HfScRu (Pmmm)
functional: r2SCAN-L
unit-cell volume (12 atoms): 225.6 Å³

NiVO4 (C2/m)
functional: HSE06 hybrid DFT
unit-cell volume (24 atoms): 266.2 Å³
volume per atom: 11.09 Å³

Y2ScMg (P4mm)
functional: PET-OMat-S (machine-learned potential)
cell volume V (4 atoms): 112.2 Å³
volume per atom: 28.05 Å³

Pt3NiSiGe3 (Pm)
functional: r2SCAN meta-GGA
unit cell volume: 122.8 Å³
number of atoms in the cell: 8
volume per atom: 15.35 Å³

Zn5SeTe4 (I-4)
functional: r2SCAN meta-GGA
unit-cell volume: 546.8 Å³
number of atoms in the cell: 20

CsCl-type ScPt
functional: SCAN
unit cell volume: 34.70 Å³
number of atoms in the cell: 2

AgHF2 (Pa-3)
functional: r2SCAN meta-GGA
conventional cell volume: 203.5 Å³
number of atoms in the cell: 16

Mo2TiC3 (I4/mmm)
functional: GGA-PBEsol
volume of the unit cell: 120.6 Å³
number of formula units Z: 2

Pd2ZrAl (R-3m)
functional: r2SCAN meta-GGA
conventional cell volume (hexagonal axes, Z = 3): 199.4 Å³

stibnite-type bismuth sulfide
functional: vdW-DF2
unit cell volume (20 atoms): 576.4 Å³
volume per atom: 28.82 Å³

YAl3F12 (Im-3m)
functional: GGA-PBE
cell volume V: 459.8 Å³
number of formula units Z: 2

Pb6CdSTe6 (R3m)
functional: HSE06 hybrid DFT
cell volume V (hexagonal axes, 42 atoms): 1358 Å³

YCo2Ge2 (I4/mmm)
functional: GGA-PBEsol
volume of the unit cell (Z = 2): 152.3 Å³

Na2CdF4 (P2_1/c)
functional: r2SCAN meta-GGA
cell volume V (14 atoms): 200.6 Å³
volume per atom: 14.33 Å³

2H-CuAlO2 (P63/mmc)
functional: r2SCANh
volume of the unit cell: 78.80 Å³
number of atoms in the cell: 8

NiIrCl6 (C2)
functional: DFT-LDA
unit cell volume: 318.3 Å³
number of atoms in the cell: 16

Hf4Zr4C3N5 (Cm)
functional: PET-MAD-S 1.6 (machine-learned potential)
unit cell volume (Z = 2): 391.8 Å³
volume per atom: 12.24 Å³

CdGeS2 (Pm)
functional: GGA-PBEsol
unit cell volume: 78.85 Å³
number of atoms in the cell: 4

Sc2IrAg (Fm-3m)
functional: LAK
unit-cell volume (16 atoms): 299.4 Å³
volume per atom: 18.72 Å³

anatase-type tin dioxide (I4_1/amd)
functional: rigid-ion Morse (force field)
cell volume V (Z = 4): 158.7 Å³
volume per atom: 13.23 Å³

CoAuSn4 (P4/mmm)
functional: DFT-LDA
unit cell volume (Z = 1): 126.9 Å³
volume per atom: 21.16 Å³

Sn2GeSi (C2/m)
functional: HSE06 hybrid DFT
conventional cell volume: 441.0 Å³
number of formula units Z: 4
volume per atom: 27.56 Å³

CrTi2TaN4 (P2/m)
functional: GGA-PBEsol
cell volume V (8 atoms): 75.25 Å³

PdAu6In2 (C2/m)
functional: GGA-PBEsol
conventional cell volume: 313.8 Å³
number of atoms in the cell: 18